DFT results

C$_{8}$H$_{9}$F$_{2}$N$_{3}$O$_{4}$ [P2$_{1}$, no. 4]
functional: r2SCAN+rVV10
elastic constant C$_{46}$: -2.5 GPa

SeF [P1, no. 1]
functional: r2SCAN+rVV10
elastic constant C$_{44}$: 4.4 GPa
elastic constant C$_{55}$: 11.1 GPa
elastic constant C$_{66}$: 3.9 GPa
elastic constant C$_{14}$: 0.0 GPa
elastic constant C$_{15}$: -1.8 GPa
elastic constant C$_{16}$: 0.8 GPa

YPSe2S2 [P-1]
functional: r2SCAN+rVV10
elastic constant C$_{24}$: -0.6 GPa
elastic constant C$_{25}$: 0.3 GPa
elastic constant C$_{26}$: 1.9 GPa
elastic constant C$_{34}$: 4.3 GPa
elastic constant C$_{35}$: -0.6 GPa
elastic constant C$_{36}$: -0.4 GPa

ordered MgGa$_{0.8}$Al$_{0.2}$ [P4/mmm, no. 123]
functional: r2SCAN
elastic constant C$_{11}$: 97.7 GPa
elastic constant C$_{12}$: 31.4 GPa
elastic constant C$_{13}$: 35.6 GPa
elastic constant C$_{33}$: 109 GPa
elastic constant C$_{44}$: 25.8 GPa
elastic constant C$_{66}$: 35.2 GPa